{"compound": "monoclinic ZrO2", "space_group": "P21/c, no. 14", "system": "gallium–tantalum complex (Ga_Zr–Ta_Zr)", "method": "DFT-HSE06", "total spin moment for q = +1 [μ_B]": 1, "total spin moment for q = 0 [μ_B]": 0, "total spin moment for q = -1 [μ_B]": 1}